DFT results

| formula | symmetry | functional | result |
|---|---|---|---|
| Ga₂SrY | #123 | r²SCAN | PDOS(EF) of strontium 4d orbitals per eV per atom of Sr 0.31; PDOS(EF) of yttrium 4d orbitals per eV per atom of Y 0.56; PDOS(EF) of gallium 4s orbitals per eV per atom of Ga 0.055; PDOS(EF) of gallium 4p orbitals per eV per atom of Ga 0.37 |
| Al₂BaCu₂Ga | #63 | r²SCAN | PDOS(EF) of barium 5d orbitals per eV per atom of Ba 0.36; PDOS(EF) of copper 3d orbitals per eV per atom of Cu 0.061; PDOS(EF) of gallium 4s orbitals per eV per atom of Ga 0.014; PDOS(EF) of gallium 4p orbitals per eV per atom of Ga 0.10; PDOS(EF) of aluminum 3p orbitals per eV per atom of Al 0.27 |
| BaGa₂MgZn₂ | #164 | r²SCAN | PDOS(EF) of barium 5d orbitals per eV per atom of Ba 0.84; PDOS(EF) of zinc 3d orbitals per eV per atom of Zn 0.013; PDOS(EF) of gallium 4s orbitals per eV per atom of Ga 0.019; PDOS(EF) of gallium 4p orbitals per eV per atom of Ga 0.61 |
| FeRh5Ir6 | Immm | r²SCAN | PDOS(EF) of iron 3d orbitals per eV per atom of Fe 0.58; PDOS(EF) of rhodium 4d orbitals per eV per atom of Rh 1.09; PDOS(EF) of iridium 5d orbitals per eV per atom of Ir 0.95 |
| Ca₂In₃Y₂ | #166 | r²SCAN | PDOS(EF) of calcium 3d orbitals per eV per atom of Ca 0.46; PDOS(EF) of yttrium 4d orbitals per eV per atom of Y 1.07; PDOS(EF) of indium 5s orbitals per eV per atom of In 0.035; PDOS(EF) of indium 5p orbitals per eV per atom of In 0.46 |
| Cu₂Ge₂Nd | #139 | r²SCAN | PDOS(EF) of neodymium 5d orbitals per eV per atom of Nd 0.40; PDOS(EF) of copper 3d orbitals per eV per atom of Cu 0.090; PDOS(EF) of germanium 4s orbitals per eV per atom of Ge 0.020; PDOS(EF) of germanium 4p orbitals per eV per atom of Ge 0.25 |
| Fe₃NbTa₂ | #123 | r²SCAN | PDOS(EF) of tantalum 5d orbitals per eV per atom of Ta 0.59; PDOS(EF) of niobium 4d orbitals per eV per atom of Nb 0.79; PDOS(EF) of iron 3d orbitals per eV per atom of Fe 0.49 |
| La₂Ni₃OsSi₄ | #115 | r²SCAN | PDOS(EF) of lanthanum 5d orbitals per eV per atom of La 0.55; PDOS(EF) of lanthanum 4f orbitals per eV per atom of La 0.056; PDOS(EF) of nickel 3d orbitals per eV per atom of Ni 0.25; PDOS(EF) of osmium 5d orbitals per eV per atom of Os 0.48; PDOS(EF) of silicon 3p orbitals per eV per atom of Si 0.23 |